At the r2SCAN level, CrPd₆Cu₂ (space group C2/m) shows a resistivity × MFP, worst axis of 23.2 ×10⁻¹⁶ Ω m².
At the r2SCAN level, La₆AuIn₂ (space group P-62m) shows a resistivity × MFP, worst axis of 43.6 ×10⁻¹⁶ Ω m² and a spin polarization of the current of 10 %.
At the r2SCAN level, Ca₄Cu₅P₆ (space group Cmcm) shows a resistivity × MFP, worst axis of 76.1 ×10⁻¹⁶ Ω m².
At the r2SCAN level, RuRh2In4 (space group I4/mmm) shows a resistivity × MFP, worst axis of 23.2 ×10⁻¹⁶ Ω m².